MACE-MPA-0 (machine-learned potential) predicts that V2MoCoIr2Si3 (Amm2) has a cell volume V of 238.4 Å³ and a number of formula units Z of 2.
HSE06 predicts that CuRhS2 (#166) has a cell volume V (hexagonal axes, Z = 3) of 218.4 Å³ and a volume per atom of 18.20 Å³.
PBEsol gives Y4PdZn2Al (R-3m) a cell volume V (hexagonal axes) of 522.0 Å³ and a number of formula units Z of 3.
SevenNet-0 (machine-learned potential) predicts that KNaCa2Cl2Br4 (#38) has a cell volume V of 609.7 Å³ and a number of formula units Z of 2.